DFT results

DFT (r2SCAN) gives CaGa4Ni (space group Cmcm) a cell volume (Z = 4) of 410.4 Å³.
SOGGA11 predicts that BaGa2In2Mg (space group P-3m1) has a cell volume V of 171.6 Å³ and a number of formula units Z of 1.
rMS-RPBEl gives TiSi (space group Cmcm) a unit cell volume of 119.4 Å³, a number of formula units Z of 4 and a volume per atom of 14.92 Å³.
DFT (r2SCAN) gives Mn2Fe2O5 (space group Cmcm) a unit cell volume (Z = 4) of 364.0 Å³.
DFT (r2SCAN) predicts that CdMgSSe (space group Pmm2) has a volume of the unit cell of 102.7 Å³ and a number of atoms in the cell of 4.
PET-OMat-S (machine-learned potential) gives CuZrGe (space group I4/mmm) a cell volume V of 198.9 Å³ and a number of atoms in the cell of 12.
SOGGA gives LaNb4Ru6Y (space group I4/mmm) a volume of the conventional unit cell (24 atoms) of 407.4 Å³.
optB88-vdW gives face-centered cubic Pb a volume of the unit cell (4 atoms) of 126.8 Å³ and a volume per atom of 31.70 Å³.
hybrid DFT (HSE06) predicts that V5Tc5O24 (space group P21212) has a unit cell volume (68 atoms) of 1061 Å³.
hybrid DFT (HSE06) gives La6UO12 (space group R-3) a cell volume V (hexagonal axes, Z = 3) of 942.2 Å³ and a volume per atom of 16.53 Å³.
PET-OMat-S (machine-learned potential) predicts that F6Mn2Sr (space group P-31m) has a unit cell volume (Z = 1) of 143.0 Å³.
optB86b-vdW gives MgSi2SrZn2 (space group P-3m1) a cell volume (Z = 1) of 119.7 Å³.
PET-OMat-S (machine-learned potential) gives AuHf2Pt3Zr2 (space group I4mm) a volume of the unit cell (16 atoms) of 308.2 Å³.
DFT (r2SCAN) predicts that B4C2KN3 (space group Cmcm) has a conventional cell volume of 1087 Å³ and a number of atoms in the cell of 80.
DFT-PBEsol predicts that SrLaCu2Ge12 (space group I4/mmm) has a unit cell volume of 644.3 Å³ and a number of atoms in the cell of 32.
vdW-DF-cx predicts that Ba7Li2O40P12Sn2 (space group P-1) has a conventional cell volume (63 atoms) of 874.6 Å³.